First-principles data

compound  symmetry  theory  result
Cs2CeCl4F2  No. 12  r2SCAN+rVV10 shifted to the HSE06 gap  index of refraction at 589 nm for light polarized 49° from the c-axis 1.66; n(589 nm) at 39° from the a axis 1.78; real part of the refractive index for E ∥ b at 589 nm 1.80
RaHfF6  No. 166  r2SCAN shifted to the HSE06 gap  index of refraction at 589 nm for light polarized perpendicular to the c-axis 1.53; refractive index n_c at 589 nm 1.56
C14H8Br2F2O2  No. 14  r2SCAN+rVV10 shifted to the HSE06 gap  n(589 nm) at 3° from the a axis 1.65; real part of the refractive index for E ∥ b at 589 nm 1.85; RI at 589 nm (close to the ab-plane normal) 1.97
Sb2PoSe2  No. 160  r2SCAN+rVV10 shifted to the HSE06 gap  index of refraction at 589 nm for light polarized perpendicular to the c-axis 5.11; refractive index n_c at 589 nm 7.35